DFT results

- Na$_{2}$CoGaO$_{4}$ in No. 164: MACE-MPA-0 (machine-learned potential) unit cell volume 84.37 Å³, number of atoms in the cell 8
- α-Zr$_{5}$Si$_{4}$: r2SCAN meta-GGA unit-cell volume (36 atoms) 666.0 Å³